First-principles data

BiNi2TiO6 (No. 146) by PET-OMat, harmonic, at constant volume, on a structure that the potential relaxed and DFT didn't → harmonic heat capacity at 298 K by a learned potential 199 J/(mol K)
PdRhCo3 (No. 65) by PBEsol+DMFT → electronic specific heat coefficient 81.05 mJ/(mol K²)
ferric oxide (Fe2O3) (No. 141), element: Fe by harmonic phonons (r2SCAN+U, with PBEsol+U's Born charges) → first phononic bandgap edge ratio f_upper/f_lower from r2SCAN+U (1 when there is no gap) 1.08, zero-point energy (r2SCAN+U) 68.1 meV per atom, S_vib (298 K, r2SCAN+U) 89.0 J/(mol K), phonon heat capacity at 298 K in the harmonic approximation (r2SCAN+U) 94.5 J/(mol K), average vibrational frequency of Fe atoms (r2SCAN+U) 256 cm^-1, average force constant of iron (r²SCAN+U) 279 N/m; vs measured: Fe2O3 (haematite, R-3c): heat capacity = 103.9 J/(mol K); Fe2O3 (α, R-3c): standard entropy = 87.4 J/(mol K) (298 K)
Sr2CaAgN (P4/mmm) by r2SCAN+rVV10 → E_hull 88 meV per atom, cohesive energy 3.33 eV per atom, total DOS at the Fermi energy 0.54 per eV per atom, bare linear specific-heat coefficient γb 6.35 mJ/(mol K²), mass per unit volume 4.26 g cm⁻³
SrRuP (No. 129) by r2SCAN+rVV10 → E_hull 25 meV per atom, cohesive energy 5.00 eV per atom, total DOS at the Fermi energy 0.57 per eV per atom, bare linear specific-heat coefficient γb 4.02 mJ/(mol K²), mass per unit volume 5.06 g cm⁻³
Mg2PtGa3 (P63/mmc) by r2SCAN meta-GGA → E_hull 17 meV per atom, cohesive energy 3.41 eV per atom, total DOS at the Fermi energy 0.21 per eV per atom, bare linear specific-heat coefficient γb 2.94 mJ/(mol K²), mass per unit volume 7.53 g cm⁻³, DFT+SOC formation energy -0.467 eV per atom
K4Ce3AgS8 (R-3m) by r2SCAN+rVV10 → E_hull 43 meV per atom, cohesive energy 4.53 eV per atom, total DOS at the Fermi energy 0.91 per eV per atom, bare linear specific-heat coefficient γb 34.4 mJ/(mol K²), mass per unit volume 3.71 g cm⁻³
VPt3 (P63/mmc) by PBEsol+DMFT → electronic specific heat coefficient 23.144 mJ/(mol K²)